1. TiPd₂Au₂ (C2/m, No. 12): DFT (r2SCAN) volume 15.9 Å³/atom
2. RbTl₂AsBr₆ (R3̄, No. 148): r2SCAN+rVV10 band centre from the valence band top (filled shells, As 4s) -9.26 eV, electrons per atom (filled shells, As 4p) 2.4, electrons per atom (filled shells, Br 4p) 5.4, band centre from the valence band top (filled shells, Br 4p) -1.52 eV